Computed values

When Ca2Rh4ZnGe3 in P-4m2 is calculated with DFT-r2SCAN, the second-order elastic constant C11 is 177 GPa, the second-order elastic constant C12 is 85.8 GPa, the second-order elastic constant C13 is 111 GPa, the second-order elastic constant C33 is 174 GPa, the second-order elastic constant C44 is 38.0 GPa and the second-order elastic constant C66 is 51.0 GPa. We ran DFT-r2SCAN on La3Co4 in Immm, #71 and found that its second-order elastic constant C11 is 102 GPa, its second-order elastic constant C12 is 40.9 GPa, its second-order elastic constant C13 is 51.7 GPa, its second-order elastic constant C22 is 97.6 GPa, its second-order elastic constant C23 is 51.0 GPa and its second-order elastic constant C33 is 59.1 GPa. When BaZn2AlGe in Imm2 is calculated with DFT-r2SCAN, the second-order elastic constant C11 is 110 GPa, the second-order elastic constant C12 is 29.6 GPa, the second-order elastic constant C13 is 39.4 GPa, the second-order elastic constant C22 is 94.4 GPa, the second-order elastic constant C23 is 37.1 GPa and the second-order elastic constant C33 is 91.0 GPa. When C14H14CdN6O3S2 in C2/c, #15 is calculated with r2SCAN+rVV10, the second-order elastic constant C46 is -5.3 GPa. We ran DFT-r2SCAN on Pt4CuSn in C2/m and found that its second-order elastic constant C44 is 76.8 GPa, its second-order elastic constant C55 is 58.0 GPa, its second-order elastic constant C66 is 68.1 GPa, its second-order elastic constant C15 is 34.7 GPa, its second-order elastic constant C25 is -27.8 GPa and its second-order elastic constant C35 is 25.6 GPa. When C4H12O10Sr in P-1, #2 is calculated with r2SCAN+rVV10, the second-order elastic constant C11 is 50.1 GPa, the second-order elastic constant C12 is 22.7 GPa, the second-order elastic constant C13 is 24.5 GPa, the second-order elastic constant C22 is 54.0 GPa, the second-order elastic constant C23 is 33.7 GPa and the second-order elastic constant C33 is 66.0 GPa. We ran DFT-r2SCAN on Ti2Ga3 in P4/m, #83 and found that its second-order elastic constant C16 is -1.2 GPa. We ran DFT-r2SCAN on RhTi5S10 in P-1, #2 and found that its second-order elastic constant C45 is -0.9 GPa, its second-order elastic constant C46 is -2.1 GPa and its second-order elastic constant C56 is 10.5 GPa. We ran r2SCAN+rVV10 on MgTeO3·6H2O in R3, #146 and found that its second-order elastic constant C11 is 75.9 GPa, its second-order elastic constant C12 is 41.7 GPa, its second-order elastic constant C13 is 20.3 GPa, its second-order elastic constant C33 is 43.1 GPa, its second-order elastic constant C44 is 8.7 GPa and its second-order elastic constant C14 is -1.5 GPa. We ran DFT-r2SCAN on Ni8Ir2Zn in C2/m, #12 and found that its second-order elastic constant C11 is 379 GPa, its second-order elastic constant C12 is 181 GPa, its second-order elastic constant C13 is 116 GPa, its second-order elastic constant C22 is 315 GPa, its second-order elastic constant C23 is 180 GPa and its second-order elastic constant C33 is 382 GPa. We ran DFT-r2SCAN on Bi4O5Br2 in P2_1, #4 and found that its second-order elastic constant C46 is 2.9 GPa. When SrCaGa3 in Cmcm, #63 is calculated with DFT-r2SCAN, the second-order elastic constant C11 is 72.1 GPa, the second-order elastic constant C12 is 23.3 GPa, the second-order elastic constant C13 is 19.3 GPa, the second-order elastic constant C22 is 94.1 GPa, the second-order elastic constant C23 is 25.6 GPa and the second-order elastic constant C33 is 105 GPa. When GdNpO4 in P4/mmm, #123 is calculated with DFT-r2SCAN, the second-order elastic constant C11 is 321 GPa, the second-order elastic constant C12 is 196 GPa, the second-order elastic constant C13 is 104 GPa, the second-order elastic constant C33 is 383 GPa, the second-order elastic constant C44 is 48.0 GPa and the second-order elastic constant C66 is 142 GPa. When C10H14MgN4O8 in P-1, #2 is calculated with r2SCAN+rVV10, the second-order elastic constant C11 is 30.2 GPa, the second-order elastic constant C12 is 15.9 GPa, the second-order elastic constant C13 is 15.6 GPa, the second-order elastic constant C22 is 23.0 GPa, the second-order elastic constant C23 is 20.6 GPa and the second-order elastic constant C33 is 58.3 GPa. We ran DFT-r2SCAN on MnPd3Pt2 in Cmmm and found that its second-order elastic constant C11 is 253 GPa, its second-order elastic constant C12 is 176 GPa, its second-order elastic constant C13 is 176 GPa, its second-order elastic constant C22 is 256 GPa, its second-order elastic constant C23 is 152 GPa and its second-order elastic constant C33 is 255 GPa. When Sr2Ag2Ge in C2/c, #15 is calculated with DFT-r2SCAN, the second-order elastic constant C11 is 71.1 GPa, the second-order elastic constant C12 is 31.7 GPa, the second-order elastic constant C13 is 40.2 GPa, the second-order elastic constant C22 is 69.8 GPa, the second-order elastic constant C23 is 36.1 GPa and the second-order elastic constant C33 is 62.6 GPa. We ran DFT-r2SCAN on CuGaSnS4 in I-4, #82 and found that its second-order elastic constant C16 is 1.0 GPa. We ran DFT-r2SCAN on pyrite platinum pernitride and found that its second-order elastic constant C11 is 766 GPa, its second-order elastic constant C12 is 98.2 GPa and its second-order elastic constant C44 is 146 GPa. We ran DFT-r2SCAN on M-YTaO4 in C2/c and found that its second-order elastic constant C46 is -5.9 GPa. We ran r2SCAN+rVV10 on C6H9NO6 in Cc and found that its second-order elastic constant C44 is 8.6 GPa, its second-order elastic constant C55 is 8.8 GPa, its second-order elastic constant C66 is 17.5 GPa, its second-order elastic constant C15 is 0.7 GPa, its second-order elastic constant C25 is 3.3 GPa and its second-order elastic constant C35 is -0.6 GPa. When Ca3Sn in P63/mmc is calculated with DFT-r2SCAN, the second-order elastic constant C11 is 57.3 GPa, the second-order elastic constant C12 is 17.3 GPa, the second-order elastic constant C13 is 18.0 GPa, the second-order elastic constant C33 is 71.1 GPa and the second-order elastic constant C44 is 25.3 GPa. We ran DFT-r2SCAN on Ti2FeCu in P4/mmm, #123 and found that its second-order elastic constant C11 is 207 GPa, its second-order elastic constant C12 is 100 GPa, its second-order elastic constant C13 is 106 GPa, its second-order elastic constant C33 is 200 GPa, its second-order elastic constant C44 is 55.7 GPa and its second-order elastic constant C66 is 61.3 GPa. When Na2Ba6Si4O15 in P21/c is calculated with DFT-r2SCAN, the second-order elastic constant C11 is 151 GPa, the second-order elastic constant C12 is 59.8 GPa, the second-order elastic constant C13 is 52.2 GPa, the second-order elastic constant C22 is 136 GPa, the second-order elastic constant C23 is 47.0 GPa and the second-order elastic constant C33 is 141 GPa. We ran r2SCAN+rVV10 on NiPS3 in R-3 and found that its second-order elastic constant C15 is -3.0 GPa. We ran DFT-r2SCAN on Ti6CuGa5 in Cmmm and found that its second-order elastic constant C44 is 113 GPa, its second-order elastic constant C55 is 114 GPa and its second-order elastic constant C66 is 51.5 GPa. When TaPd8Al2 in Immm, #71 is calculated with DFT-r2SCAN, the second-order elastic constant C11 is 266 GPa, the second-order elastic constant C12 is 149 GPa, the second-order elastic constant C13 is 151 GPa, the second-order elastic constant C22 is 239 GPa, the second-order elastic constant C23 is 138 GPa and the second-order elastic constant C33 is 248 GPa. When thallium(I) iodate in R3m, #160 is calculated with DFT-r2SCAN, the second-order elastic constant C11 is 55.7 GPa, the second-order elastic constant C12 is 24.1 GPa, the second-order elastic constant C13 is 18.2 GPa, the second-order elastic constant C33 is 30.1 GPa, the second-order elastic constant C44 is 16.3 GPa and the second-order elastic constant C14 is 2.3 GPa. When La2Y3In in Cmmm, #65 is calculated with DFT-r2SCAN, the second-order elastic constant C44 is 38.2 GPa, the second-order elastic constant C55 is 32.7 GPa and the second-order elastic constant C66 is 11.3 GPa. When ScNiRhAu in Pmmm, #47 is calculated with DFT-r2SCAN, the second-order elastic constant C11 is 247 GPa, the second-order elastic constant C12 is 140 GPa, the second-order elastic constant C13 is 129 GPa, the second-order elastic constant C22 is 245 GPa, the second-order elastic constant C23 is 131 GPa and the second-order elastic constant C33 is 244 GPa. When Ga2BiAs in R3m is calculated with r2SCAN+rVV10, the second-order elastic constant C11 is 100 GPa, the second-order elastic constant C12 is 35.8 GPa, the second-order elastic constant C13 is 28.5 GPa, the second-order elastic constant C33 is 114 GPa, the second-order elastic constant C44 is 27.8 GPa and the second-order elastic constant C14 is -8.4 GPa. When 2H-SiC in P63mc is calculated with DFT-r2SCAN, the second-order elastic constant C11 is 534 GPa, the second-order elastic constant C12 is 107 GPa, the second-order elastic constant C13 is 49.2 GPa, the second-order elastic constant C33 is 574 GPa and the second-order elastic constant C44 is 165 GPa. When ScTiCu4ZnAl in P4/mmm, #123 is calculated with DFT-r2SCAN, the second-order elastic constant C11 is 236 GPa, the second-order elastic constant C12 is 43.9 GPa, the second-order elastic constant C13 is 108 GPa, the second-order elastic constant C33 is 170 GPa, the second-order elastic constant C44 is 88.9 GPa and the second-order elastic constant C66 is 29.8 GPa.